Hg4SSeTe2 in I-42m by PET-MAD-S 1.6 (machine-learned potential) → lowest zone-centre optic mode frequency (negative when imaginary) 24.05 1/cm
Ba₂IN₂ in C2/c by PET-OMat-S (machine-learned potential) → lowest zone-centre optic mode frequency (negative when imaginary) 51.40 1/cm
Ir₅Ru in Cmmm by HSE06 → lowest zone-centre optic mode frequency (negative when imaginary) 130.9 1/cm
Fe₃Si in Fm3̄m, -2.4% uniaxial deformation along [110] by MACE-MPA-0 (machine-learned potential) → lowest zone-centre optic mode frequency (negative when imaginary) 191.8 1/cm
RbNaSb2S4 in C2 by r2SCAN → lowest zone-centre optic mode frequency (negative when imaginary) 25.58 1/cm
Pd5Te in Cmmm by PBEsol → lowest zone-centre optic mode frequency (negative when imaginary) 68.03 1/cm
Ga3BP4 in P-4m2 by LDA → lowest zone-centre optic mode frequency (negative when imaginary) 91.55 1/cm
Co₄Mo in I4/m by MACE-MPA-0 (machine-learned potential) → lowest zone-centre optic mode frequency (negative when imaginary) 125.0 1/cm
Ba₂LaO₆Ru in R3̄, [112̄0] axis strained by +2%, remaining dimensions unchanged by PBEsol (remark: not the ground state) → lowest zone-centre optic mode frequency (negative when imaginary) 47.01 1/cm
AsAuSr₂ in Fm3̄m by MACE-MPA-0 (machine-learned potential) → lowest zone-centre optic mode frequency (negative when imaginary) 65.28 1/cm
Ga₂Se₃TeTl₂ in R3m, biaxially strained by +1.6% in the (0001) plane by PET-OMat-S+D3(BJ) (machine-learned potential) → lowest zone-centre optic mode frequency (negative when imaginary) 19.49 1/cm
BrHOTh in R3̄m by HSE06+D3(BJ) → lowest zone-centre optic mode frequency (negative when imaginary) 60.83 1/cm
Co₂DyTi₂ in I4/mmm by SevenNet-0 (machine-learned potential) (remark: doubtful: it relaxed to a cell whose proportions differ from the given one's by over 8%) → lowest zone-centre optic mode frequency (negative when imaginary) 95.06 1/cm
Cu₃Ni in Pm3̄m by HSE06 → lowest zone-centre optic mode frequency (negative when imaginary) 169.6 1/cm
Zn6In2N in Fm-3m by SOGGA → lowest zone-centre optic mode frequency (negative when imaginary) 48.96 1/cm
In3Al2PSb4 in C2 by MACE-MPA-0+D3(BJ) (machine-learned potential) → lowest zone-centre optic mode frequency (negative when imaginary) 55.74 1/cm
ZrHfNbN3 in P3m1, -1.5% biaxial strain in the (0001) plane by PBEsol → lowest zone-centre optic mode frequency (negative when imaginary) 126.0 1/cm
SSe₃SnW in P3m1 by r²SCAN+rVV10 → lowest zone-centre optic mode frequency (negative when imaginary) -43.45 1/cm
omega-Ti, +2.4% uniaxial deformation along [11̄00] by PBEsol → lowest zone-centre optic mode frequency (negative when imaginary) 132.8 1/cm
YAuSi in P63mc by HSE06 → lowest zone-centre optic mode frequency (negative when imaginary) 72.71 1/cm
α′-Ag₃In, +1% uniaxial deformation along [111] by WC (remark: doubtful: the k-mesh, or the interpolation on it, may be too coarse) → lowest zone-centre optic mode frequency (negative when imaginary) 97.85 1/cm
stannite Cu₂GeHgS₄ in I4̄2m, +1% biaxial strain in (110), no Poisson relaxation by PBEsol → lowest zone-centre optic mode frequency (negative when imaginary) 45.79 1/cm
Ga2Al2AsBi3 in P3m1 by r2SCAN (remark: metallic, and in good metals electrons carry most of the heat; the lattice part leaves out scattering by electrons, so may be too high) → lowest zone-centre optic mode frequency (negative when imaginary) 29.86 1/cm, Tr(κL)/3 at 300 K 8.971 W m⁻¹ K⁻¹, lattice contribution to the thermal conductivity normal to the c axis at 300 K 9.564 W m⁻¹ K⁻¹, isotropic average of the lattice thermal conductivity tensor at 300 K in the absence of isotopic disorder 8.999 W m⁻¹ K⁻¹
BaSbY in P4/nmm by r2SCAN → lowest zone-centre optic mode frequency (negative when imaginary) 53.17 1/cm
SSe₄Sn₅ in I4/mmm by PBEsol → lowest zone-centre optic mode frequency (negative when imaginary) -40.90 1/cm
AsSeCl in P21/m by MACE-MPA-0+D3(BJ) (machine-learned potential) → lowest zone-centre optic mode frequency (negative when imaginary) 52.43 1/cm
S₂Se₄Sn₂Ti in P3̄m1, +3% biaxial strain in (0001), no Poisson relaxation by rVV10 → lowest zone-centre optic mode frequency (negative when imaginary) -165.8 1/cm
AuPdSi₂Sr in I4̄m2, +1.2% uniaxial deformation along [110] by PBEsol → lowest zone-centre optic mode frequency (negative when imaginary) 59.21 1/cm
CsRbS in P42/mmc by r2SCAN → lowest zone-centre optic mode frequency (negative when imaginary) 43.00 1/cm, Tr(κL)/3 at 300 K 1.072 W m⁻¹ K⁻¹, lattice contribution to the thermal conductivity normal to the c axis at 300 K 1.098 W m⁻¹ K⁻¹, κph ∥ c at 300 K 1.021 W m⁻¹ K⁻¹, isotropic average of the lattice thermal conductivity tensor at 300 K in the absence of isotopic disorder 1.073 W m⁻¹ K⁻¹
HgI₃PZn₂ in Pm by r2SCAN → lowest zone-centre optic mode frequency (negative when imaginary) 27.04 1/cm
CoMoRu₄ in R3, biaxially strained by -0.8% in the (0001) plane by r2SCAN → lowest zone-centre optic mode frequency (negative when imaginary) 147.8 1/cm
La3AsS3 in P21/m by PBEsol → lowest zone-centre optic mode frequency (negative when imaginary) 29.26 1/cm